| crystal | symmetry | system | functional | result |
|---|---|---|---|---|
| HfSeTe | - | sheet | PBE+D3(BJ) | N(E) within ~0.2 eV of E_F 0.222 states/eV per atom |
| SrCa₂Pt | Cmcm | - | DFT-r2SCAN | heat of formation -0.60 eV/atom |